r²SCAN predicts that W2MoMn3B4 (space group Amm2, No. 38) has an elastic constant C44 of 173 GPa, an elastic constant C55 of 221 GPa and an elastic constant C66 of 254 GPa.
r²SCAN gives ErS2 (space group P2_1/c, No. 14) an elastic constant C11 of 190 GPa, an elastic constant C12 of 60.9 GPa, an elastic constant C13 of 46.9 GPa, an elastic constant C22 of 147 GPa, an elastic constant C23 of 58.3 GPa and an elastic constant C33 of 147 GPa.
r²SCAN gives AlIrO4 (space group I41md) an elastic constant C11 of 502 GPa, an elastic constant C12 of 54.4 GPa, an elastic constant C13 of 164 GPa, an elastic constant C33 of 505 GPa, an elastic constant C44 of 143 GPa and an elastic constant C66 of 54.0 GPa.
r²SCAN predicts that NbFe2Ni8 (space group C2/m, No. 12) has an elastic constant C44 of 126 GPa, an elastic constant C55 of 56.8 GPa, an elastic constant C66 of 125 GPa, an elastic constant C15 of -20.4 GPa, an elastic constant C25 of 2.3 GPa and an elastic constant C35 of 18.9 GPa.
r²SCAN gives orthorhombic NiGe (space group Pnma) an elastic constant C44 of 75.9 GPa, an elastic constant C55 of 117 GPa and an elastic constant C66 of 116 GPa.
r²SCAN predicts that Ti7As2S2 (space group Imm2, No. 44) has an elastic constant C55 of 99.4 GPa and an elastic constant C66 of 116 GPa.
r²SCAN gives Y6GeS5 (space group C2/m) an elastic constant C11 of 163 GPa, an elastic constant C12 of 46.9 GPa, an elastic constant C13 of 64.8 GPa, an elastic constant C22 of 161 GPa, an elastic constant C23 of 65.3 GPa and an elastic constant C33 of 143 GPa.
r2SCAN+rVV10 gives RbCaBiBr6 (space group P312, No. 149) an elastic constant C11 of 27.8 GPa, an elastic constant C12 of 17.1 GPa, an elastic constant C13 of 10.3 GPa, an elastic constant C33 of 12.4 GPa, an elastic constant C44 of 6.3 GPa and an elastic constant C15 of -3.3 GPa.
r²SCAN gives Ca3Ni4Al4 (space group I-43m, No. 217) an elastic constant C11 of 130 GPa, an elastic constant C12 of 57.1 GPa and an elastic constant C44 of 43.2 GPa.
r²SCAN predicts that Mg2(AsO4)F (space group Cc, No. 9) has an elastic constant C44 of 59.1 GPa, an elastic constant C55 of 58.9 GPa, an elastic constant C66 of 43.7 GPa, an elastic constant C15 of 3.7 GPa, an elastic constant C25 of 4.7 GPa and an elastic constant C35 of 15.5 GPa.
r²SCAN gives BaZnSnF6 (space group P3, No. 143) an elastic constant C15 of 3.5 GPa.
r²SCAN gives Sc3Ag2Au (space group P4/mmm, No. 123) an elastic constant C11 of 130 GPa, an elastic constant C12 of 82.1 GPa, an elastic constant C13 of 80.9 GPa, an elastic constant C33 of 127 GPa, an elastic constant C44 of 50.4 GPa and an elastic constant C66 of 50.4 GPa.
r²SCAN gives Mg3FeRh4 (space group Pmmm, No. 47) an elastic constant C11 of 228 GPa, an elastic constant C12 of 101 GPa, an elastic constant C13 of 104 GPa, an elastic constant C22 of 254 GPa, an elastic constant C23 of 73.4 GPa and an elastic constant C33 of 247 GPa.
r²SCAN predicts that Ba4Cu2O7 (space group P21/c) has an elastic constant C44 of 46.9 GPa, an elastic constant C55 of 43.8 GPa, an elastic constant C66 of 37.6 GPa, an elastic constant C15 of 12.1 GPa, an elastic constant C25 of 2.6 GPa and an elastic constant C35 of -1.9 GPa.
r²SCAN predicts that GdPtP (space group P-6m2) has an elastic constant C11 of 244 GPa, an elastic constant C12 of 149 GPa, an elastic constant C13 of 79.2 GPa, an elastic constant C33 of 163 GPa and an elastic constant C44 of 53.7 GPa.
r²SCAN gives Y3RuSi3 (space group C2/m, No. 12) an elastic constant C11 of 179 GPa, an elastic constant C12 of 65.1 GPa, an elastic constant C13 of 42.8 GPa, an elastic constant C22 of 193 GPa, an elastic constant C23 of 66.8 GPa and an elastic constant C33 of 206 GPa.
r²SCAN gives double perovskite Sr2CuIrO6 an elastic constant C11 of 256 GPa, an elastic constant C12 of 94.9 GPa, an elastic constant C13 of 102 GPa, an elastic constant C33 of 168 GPa, an elastic constant C44 of 43.8 GPa and an elastic constant C66 of 73.9 GPa.
r²SCAN gives DyNi2B2C (space group I4/mmm, No. 139) an elastic constant C11 of 306 GPa, an elastic constant C12 of 150 GPa, an elastic constant C13 of 146 GPa, an elastic constant C33 of 280 GPa, an elastic constant C44 of 65.9 GPa and an elastic constant C66 of 142 GPa.
r²SCAN gives CaV2Al4 (space group I4/mmm, No. 139) an elastic constant C11 of 168 GPa, an elastic constant C12 of 65.5 GPa, an elastic constant C13 of 40.0 GPa, an elastic constant C33 of 174 GPa, an elastic constant C44 of 81.7 GPa and an elastic constant C66 of 83.4 GPa.
r2SCAN+rVV10 gives YVSeS3 (space group P-1, No. 2) an elastic constant C24 of 0.6 GPa, an elastic constant C25 of -1.1 GPa, an elastic constant C26 of -3.4 GPa, an elastic constant C34 of 1.8 GPa, an elastic constant C35 of 1.2 GPa and an elastic constant C36 of 0.4 GPa.
r²SCAN predicts that Y3Co2Si4 (space group C2/m, No. 12) has an elastic constant C11 of 168 GPa, an elastic constant C12 of 89.4 GPa, an elastic constant C13 of 52.7 GPa, an elastic constant C22 of 213 GPa, an elastic constant C23 of 35.1 GPa and an elastic constant C33 of 227 GPa.
r²SCAN gives Y3Ag2Al4 (space group C2/m, No. 12) an elastic constant C11 of 151 GPa, an elastic constant C12 of 50.7 GPa, an elastic constant C13 of 34.9 GPa, an elastic constant C22 of 163 GPa, an elastic constant C23 of 48.4 GPa and an elastic constant C33 of 141 GPa.
r²SCAN gives Co2As (space group Amm2, No. 38) an elastic constant C11 of 232 GPa, an elastic constant C12 of 118 GPa, an elastic constant C13 of 109 GPa, an elastic constant C22 of 286 GPa, an elastic constant C23 of 145 GPa and an elastic constant C33 of 296 GPa.
r2SCAN+U+rVV10 predicts that Co(N2H5)2(SO4)2 (space group P-1) has an elastic constant C11 of 114 GPa, an elastic constant C12 of 42.4 GPa, an elastic constant C13 of 27.8 GPa, an elastic constant C22 of 68.3 GPa, an elastic constant C23 of 23.5 GPa and an elastic constant C33 of 90.0 GPa.